We ran r²SCAN with HSE06 band edges on tellurium-site fluorine in monoclinic Cu2CdSiTeSe3 in Cm, monoclinic and found that its (0/+) thermodynamic transition level above the valence band edge is 1.36 eV and its (0/+) thermodynamic transition level below the conduction band edge is 0.01 eV.
When a scandium-on-barium antisite in rhombohedral barium scandium oxide Ba3Sc4O9 in R-3m, rhombohedral (site 6c at 0 0 0.42) is calculated with HSE06, the (0/+) thermodynamic transition level above the valence band edge is 4.08 eV, the (0/+) thermodynamic transition level below the conduction band edge is 0.87 eV, the (-/0) thermodynamic transition level above the valence band edge is 4.68 eV and the (-/0) thermodynamic transition level below the conduction band edge is 0.28 eV.
When lanthanum-site magnesium in monoclinic lanthanum vanadium oxide LaV3O9 in P21/m, monoclinic is calculated with HSE06, the (-/+) thermodynamic transition level above the valence band edge is 1.37 eV and the (-/+) thermodynamic transition level below the conduction band edge is 2.83 eV.
We ran HSE06 on C on P's site in In4AsP3 in P-43m and found that its (-/0) thermodynamic transition level above the valence band edge is 0.04 eV and its (-/0) thermodynamic transition level below the conduction band edge is 1.10 eV.
When oxygen-site chlorine in rhombohedral K3(CO3)F in R-3c, rhombohedral is calculated with HSE06, the (0/+) thermodynamic transition level above the valence band edge is 2.93 eV, the (0/+) thermodynamic transition level below the conduction band edge is 2.95 eV, the (-/0) thermodynamic transition level above the valence band edge is 3.66 eV and the (-/0) thermodynamic transition level below the conduction band edge is 2.21 eV.
We ran HSE06 on titanium-site aluminum in monoclinic TiGe2O6 in C2/c, monoclinic (remark: further charges may be stable) and found that its (-/+) thermodynamic transition level above the valence band edge is 1.30 eV and its (-/+) thermodynamic transition level below the conduction band edge is 3.82 eV.
We ran r²SCAN with HSE06 band edges on hydrogen at an interstitial site in triclinic barium aluminum oxide Ba3Al4O9 in P-1, triclinic and found that its (-/+) thermodynamic transition level above the valence band edge is 3.56 eV and its (-/+) thermodynamic transition level below the conduction band edge is 1.85 eV.
We ran PBE0 on hafnium-site scandium in hafnium zirconium oxide HfZrO4 in Pc, monoclinic (an ordered alloy) (remark: the host may rearrange around Sc_Hf(+1)) and found that its (0/+) thermodynamic transition level above the valence band edge is 0.88 eV.
We ran r²SCAN with HSE06 band edges on sulfur-site phosphorus in monoclinic La3ONS2 in C2/m, monoclinic (site 4i at 0.37 0 0.52) (remark: further charges may be stable) and found that its (2+/3+) thermodynamic transition level above the valence band edge is 0.16 eV, its (2+/3+) thermodynamic transition level below the conduction band edge is 2.77 eV, its (+/2+) thermodynamic transition level above the valence band edge is 0.59 eV, its (+/2+) thermodynamic transition level below the conduction band edge is 2.34 eV, its (-/+) thermodynamic transition level above the valence band edge is 1.24 eV and its (-/+) thermodynamic transition level below the conduction band edge is 1.69 eV.
When a potassium monovacancy in monoclinic K2(OH)Br in P21/m, monoclinic (site 2e at 0.2 0.25 0.38) is calculated with r²SCAN with HSE06 band edges (remark: further charges may be stable), the (-/0) thermodynamic transition level above the valence band edge is 2.02 eV and the (-/0) thermodynamic transition level below the conduction band edge is 3.15 eV.
When oxygen-site fluorine in triclinic C3H12NNaO8P2 in P-1, triclinic (site 2i at 0.36 0.3 0.97) is calculated with r²SCAN+rVV10 with HSE06 band edges, the (-/+) thermodynamic transition level above the valence band edge is 3.23 eV and the (-/+) thermodynamic transition level below the conduction band edge is 3.44 eV.
We ran r²SCAN+rVV10 with HSE06 band edges on magnesium-site nickel in orthorhombic magnesium cadmium telluride MgCdTe2 in Pmn21, orthorhombic and found that its (0/+) thermodynamic transition level above the valence band edge is 0.15 eV, its (0/+) thermodynamic transition level below the conduction band edge is 2.20 eV, its (-/0) thermodynamic transition level above the valence band edge is 1.52 eV and its (-/0) thermodynamic transition level below the conduction band edge is 0.83 eV.